formula; symmetry; case; functional; remark; result
Ta2Pb; #139; -; PBEsol+SOC; -; "N(E) within ~0.2 eV of EF 0.439 states/eV per atom; mean Fermi velocity ⟨vF⟩ 4.566 10⁵ m/s"
amorphous Hf40Ti38Al22 oxide; -; -; r²SCAN+rVV10; a learned potential made the glass; "gravimetric density 6.191 g/cm^3; modulus of elasticity 130.510 GPa; ⟨CN_cation⟩ 5.699; avg. bond length 1.993 Å; ΔEf -3.462 eV per atom"
Hf5GaSb3; #193; -; r2SCAN; -; "bare conduction-electron plasma energy Ep 2.41 eV; unscreened plasma energy (minimum over polarisation directions) 2.27 eV; lowest plasmon energy ħω_pl 18.51 eV; −ε1/ε2 at 633 nm 0.07; solar absorptance of an opaque sample 42 %; fraction of daylight transmitted by a 10-nm-thick film 23 %"
Ti; #63; -; r2SCAN; -; "C_abs/V of a small sphere in water (400–700 nm) 12 μm²/μm³; C_abs/V of a small sphere in water (700–1350 nm) 3.9 μm²/μm³"
Cs3La2YSe6; #12; -; r²SCAN+rVV10; -; cell volume per atom 34 Å³/atom
Ta3WIr4; #47; -; r2SCAN; -; "ħω_p 6.03 eV; root-mean-square Fermi velocity 6.42 ×10⁵ m/s; bulk resistivity × electron mean free path 9.23 ×10⁻¹⁶ Ω m²; smallest principal plasma frequency 5.31 eV; ħω_p (max) 6.89 eV; electrical resistivity times electron mean free path (ρ·λ) for transport along the best axis 7.51 ×10⁻¹⁶ Ω m²"
Ti2Rh5Si; #55; -; r2SCAN; -; "Ti 3d partial density of states at the Fermi level per eV per Ti atom 0.21; Rh 4d partial density of states at the Fermi level per eV per Rh atom 0.53; Si 3p partial density of states at the Fermi level per eV per Si atom 0.095"
C4H8CdO6; #14; -; r²SCAN+rVV10; -; "average net Bader charge per Cd atom 1.41 e; average net Bader charge per H atom 0.35 e; average net Bader charge per C atom 0.84 e; average net Bader charge per O atom -1.26 e"
AgBiCr4O14; #79; holes; r²SCAN + spin-orbit coupling; The holes are so heavy that they may hop rather than move in bands, which the calculation assumes; "Seebeck coefficient S at T = 600 K and doping concentration 1e+18 cm⁻³ 784 μV K⁻¹; Seebeck coefficient S at T = 600 K and doping concentration 1e+19 cm⁻³ 586 μV K⁻¹; Seebeck coefficient S at T = 600 K and doping concentration 1e+20 cm⁻³ 387 μV K⁻¹; Seebeck coefficient S at T = 600 K and doping concentration 1e+21 cm⁻³ 182 μV K⁻¹"
Sr2BiPuO6; #12; -; r2SCAN; -; magnitude of ms(Pu) with SOC 2.59 Bohr magnetons
PtSe; P42/mmc; (100) surface, ending in half a plane of PtSe2 over Pt; r2SCAN; -; surface formation energy 0.9 J m-2
tolovkite (IrSbS); #198; holes; r²SCAN + spin-orbit coupling; -; "Seebeck coefficient S at T = 300 K and doping concentration 1e+18 cm⁻³ 560 μV K⁻¹; Seebeck coefficient S at T = 300 K and doping concentration 1e+19 cm⁻³ 363 μV K⁻¹; Seebeck coefficient S at T = 300 K and doping concentration 1e+20 cm⁻³ 179 μV K⁻¹; Seebeck coefficient S at T = 300 K and doping concentration 1e+21 cm⁻³ 53 μV K⁻¹"
BaAlBO4; Cm; -; r2SCAN; -; "band center of the strongest IR absorption 911 cm^-1; IIR of the strongest band 1305 km/mol; sum of infrared (IR) band intensities 5610 km/mol; ωLO,max 1058 cm^-1"
LaAlWO6; P312; electrons; HSE06 + spin-orbit coupling; -; "Seebeck coefficient S at T = 900 K and doping concentration 1e+18 cm⁻³ -684 μV K⁻¹; Seebeck coefficient S at T = 900 K and doping concentration 1e+19 cm⁻³ -486 μV K⁻¹; Seebeck coefficient S at T = 900 K and doping concentration 1e+20 cm⁻³ -291 μV K⁻¹; Seebeck coefficient S at T = 900 K and doping concentration 1e+21 cm⁻³ -121 μV K⁻¹"
Ag2ZnSiS2Se2; Fmm2; on the lattice of Ag2ZnGeS2Se2; r2SCAN; -; "mean distance to the closest neighbouring atom 2.329 Å; average of the 4 shortest interatomic distances from the Si site 2.232 Å"
Ca4Nb2O9; #2; -; r²SCAN + spin-orbit coupling; -; r2SCAN Eg w/ SOC 3.02 eV
Zr2Ti5NiSi8; Pm; neutral Si vacancy (site 3 of 8), 32-atom cell, from the pure elements; GAM; doubtful: it includes the strain energy of another functional's geometry; E_form 3.2 eV
BaCu2Se3; Cmcm; -; r²SCAN+rVV10; -; cell volume per atom 24 Å³/atom
CeH2P2O6; -; sheet; GAM; -; electron affinity (EA) 6.0 eV
Ta2Se5; #65; -; SCAN; -; N(E) within ~0.2 eV of EF 0.573 states/eV per atom
ordered Mg0.5Cd0.5S; #1; -; r2SCAN; -; K0 58 GPa
Fe2Pd3Ni3; #6; ε_biax = -1.5% in the (001) plane; AM05; -; "N(E) within ~0.2 eV of EF 1.024 states/eV per atom; spin polarisation near the Fermi level -61.28 %; max. atomic spin moment ms 2.755 Bohr magnetons"
BaVMoO6; #5; -; r²SCAN+U; -; volume magnetization μ0M 0.089 T
Rh5Ni; #123; -; BEEF-vdW; -; softest optical mode frequency at q = 0 (negative if unstable) 94.47 cm^-1
Sc8P3S4; #12; -; r2SCAN; -; "imaginary dielectric function ε2 (interband only) at 0.5 eV 49; imaginary dielectric function ε2 (interband only) at 0.75 eV 37; imaginary dielectric function ε2 (interband only) at 1 eV 23; imaginary dielectric function ε2 (interband only) at 1.25 eV 17; imaginary dielectric function ε2 (interband only) at 1.5 eV 10; imaginary dielectric function ε2 (interband only) at 2 eV 6.1"
zinc-blende BN; -; diffusion of interstitial fluorine, -1 charge state; HSE06; "r2SCAN's barrier changed by -0.42 eV from the smaller supercell to the larger, so it may not be converged in the cell's size; r2SCAN's value in the smaller cell, where this and the later corrections are taken, differs from the larger cell's by 0.39 eV; this method missed its lab check"; 3D migration barrier 1.13 eV
Ac2CuSnO6; #12; -; r2SCAN; -; splitting between the top valence band and the next same-spin band 0.26 eV
La6MnBr10; P-1; -; r²SCAN+rVV10; -; "energy above the hull (EAH) 41 meV/atom; atomization energy per atom 4.37 eV per atom; volumetric mass density 5.01 g/cm^3"
Ru5PdAl6; Immm; -; r2SCAN; -; "imaginary dielectric function ε2 (interband only) at 3 eV 11; imaginary dielectric function ε2 (interband only) at 5 eV 6.0"
spinel MgAl2S4; -; -; r2SCAN; -; "volumetric mass density 2.61 g/cm^3; energy relative to competing phases 18 meV/atom; atomization energy per atom 4.34 eV per atom"
Cu6SnWS8; #216; Cu_Sn defect, in the growth regime where the defect forms most readily; r²SCAN with HSE06 band edges; -; "defect formation energy ΔHD,q (q = -2, EF = EV) 2.69 eV; defect formation energy ΔHD,q (q = -3, EF = EV) 4.77 eV"
Tl2CaCeS4; #10; -; r²SCAN+rVV10; -; VB1–VB2 splitting 0.66 eV